With HSE06, we obtain for Sr4PCl5 (Immm) a calculated bandgap energy of 2.7 eV.

With PBE, we obtain for TaHfGe (I4/mmm) a magnetic moment of 0.0 μB per atom.

With r2SCAN, we obtain for CrAuSeS (R3m) an energy change from FM to the most stable non-FM ordering of -4 meV per magnetic atom.

Calculations on Ho4B2O9 (P1) with PBE yield a crystallographic density Dx of 7.18 g cm⁻³ and a decomposition energy (negative if stable) of 34 meV atom⁻¹.

Calculations on GeC (R-3m) with LDA yield an average electron effective mass of 0.30 m₀.

With r2SCAN, we obtain for NaSi2BO6 (I-4) a calculated bandgap energy of 5.2 eV.

With r²SCAN+rVV10, we obtain for Be4AgLi (F-43m) a calculated bandgap energy of 0.0 eV.

With r²SCAN+rVV10, we obtain for PtPoO4 (P21/c) a formation energy per atom of -0.9 eV atom⁻¹.

Calculations on BaSnN2 (R-3m) with r2SCAN yield a crystallographic density Dx of 7.41 g cm⁻³, a decomposition energy (negative if stable) of 319 meV atom⁻¹ and a cohesion energy of 3.92 eV atom⁻¹.

With r²SCAN+rVV10, we obtain for Co2Na2O5 (Ccc2) a maximum atomic magnetic moment μ_max of 2.68 μB, a spontaneous magnetization of 0.00 T and an energy change from FM to the most stable non-FM ordering of -567 meV per magnetic atom.

Calculations on Mg2BaSbAs (C2/m) with PET-OMAD-S (machine-learned potential) yield an incompressibility of 41 GPa.

With r2SCAN, we obtain for PtRhIr2 (P4mm) a C13 of 224.7 GPa, a C33 of 488.0 GPa, a C44 of 179.7 GPa, a ħω_p (directional average) of 7.819 eV, an in-plane Drude plasma frequency of 8.249 eV and a Drude plasma frequency for light polarized along c of 6.878 eV.

Calculations on WSe2: monolayer WSe2 with 2 Nb added, and 1 Se and 2 W removed, structure a18390 with PBEsol yield an E − E_initial of -0.08 eV.

With r2SCAN, we obtain for Fe2GeSe4 (Pmn21) a crystallographic density Dx of 4.86 g cm⁻³, a decomposition energy (negative if stable) of 47 meV atom⁻¹ and a cohesion energy of 3.66 eV atom⁻¹. In the lab, Fe2GeSe4 (orthorhombic, Pnma) shows a density of 5.42 g/cm³ (X-ray density).

With LDA, we obtain for HfTaN2 (P-6m2) (remark: doubtful: it includes the strain energy of another functional's geometry) a formation energy per atom of -2.0 eV atom⁻¹.

With r2SCAN, we obtain for ZnAg2Mg (Fm-3m) a ρ(300 K) for 8 nm × 8 nm wire from r2SCAN of 14.6 micro-ohm cm.